Simulation summary

Compound  Space group  System  Functional  Peak relaxation-time-normalized power factor at 300 K with S at least 100 μV K⁻¹ in absolute value [×10¹⁰ W/(m K² s)]
Ag2In2Se3S  C2  holes  HSE06 + SOC  6.4